{"formula": "AuCu3/4H-SiC(000-1) interface", "xc": "r²SCAN with HSE06 band edges", "remark": "this method failed its lab check", "n-SBH [eV]": 1.39, "p-SBH [eV]": 1.75}
{"formula": "Y2In2SeS3", "sg": "#156", "xc": "DFT-r2SCAN", "remark": "signs depend on the cell's orientation", "second-order nonlinear coefficient d33 [pm/V]": 14.4, "second-order nonlinear coefficient d22 [pm/V]": 4.23, "second-order nonlinear coefficient d31 [pm/V]": 1.28}
{"formula": "ZrTa5C5", "sg": "#12", "xc": "DFT-PBEsol", "G-modulus [GPa]": 183, "E [GPa]": 453}
{"formula": "LaSc2AlN4", "sg": "Pmmm", "case": "on the lattice of YSc2AlN4", "xc": "DFT-HSE06", "min. optical phonon freq. at Γ (imag. as negative) [cm-1]": -492.0}
{"formula": "Rb4KReO6", "sg": "C2/m", "xc": "DFT-r2SCAN", "m*_DOS (electrons) [m_0]": 1.6, "Nc at 300 K [per cm³]": 5.2e+19, "energy separation between the two lowest conduction bands [eV]": 0.17, "effective mass of holes [m_0]": 9.3, "density of states effective mass of holes [m_0]": 17, "300 K effective density of valence-band states NV [per cm³]": 1.7e+21}
{"formula": "HfNb3C2N2", "sg": "P3m1", "xc": "MACE-MPA-0 (machine-learned potential)", "min. optical phonon freq. at Γ (imag. as negative) [cm-1]": 66.12}
{"formula": "Hf2CoGe", "sg": "Amm2", "xc": "DFT-r2SCAN", "mean Bader basin volume V_Bader of Hf [Å3]": 14.8, "mean Bader basin volume V_Bader of Co [Å3]": 18.3, "mean Bader basin volume V_Bader of Ge [Å3]": 21.3}
{"formula": "zirconium dodecaboride (ZrB12)", "sg": "#225", "xc": "DFT-r2SCAN", "400–700 nm absorption cross section per volume of a sphere in water in the small-particle limit [μm²/μm³]": 20, "700–1350 nm absorption cross section per volume of a sphere in water in the small-particle limit [μm²/μm³]": 10}
{"formula": "Ca3NF3", "sg": "#221", "xc": "r²SCAN+rVV10", "bulk modulus K [GPa]": 84}
{"formula": "ordered Cs0.75Na0.25Te", "sg": "#71", "xc": "DFT-r2SCAN", "hole effective mass (harmonic mean over directions) [m_0]": 1.039}
{"formula": "RuOCl2", "sg": "#71", "xc": "r²SCAN+rVV10", "mean Bader basin volume V_Bader of Ru [Å3]": 12.0, "mean Bader basin volume V_Bader of O [Å3]": 12.4, "mean Bader basin volume V_Bader of Cl [Å3]": 24.1}
{"formula": "Ta2WMoN4", "sg": "#156", "xc": "AM05", "remark": "doubtful: it includes the strain energy of another functional's geometry", "ΔEf [eV atom⁻¹]": -0.79}
{"formula": "BaAl2Si2", "sg": "I4/mmm", "xc": "DFT-r2SCAN", "lowest antisite pair formation energy [eV]": 1.51}
{"formula": "HfRhPdGa", "sg": "#216", "xc": "DFT-r2SCAN", "mean Bader basin volume V_Bader of Hf [Å3]": 12.5, "mean Bader basin volume V_Bader of Rh [Å3]": 19.1, "mean Bader basin volume V_Bader of Pd [Å3]": 18.0, "mean Bader basin volume V_Bader of Ga [Å3]": 13.6}
{"formula": "tetragonal strontium hafnate", "case": "+4.5% biaxial strain in the (100) plane, other dimensions held", "xc": "DFT-PBEsol", "remark": "without LO-TO splitting", "top zone-centre optical mode [cm-1]": 732}
{"formula": "ordered Ga0.5Al1.5O3", "sg": "#2", "case": "Mg incorporated on the Al sublattice (Mg_Al), site 2i at 0.32 0.08 0.68, in the growth that favours it most", "xc": "r²SCAN with HSE06 band edges", "remark": "further charges may be stable", "ΔHf (EF = E_VBM + Eg/2) [eV]": 0.39}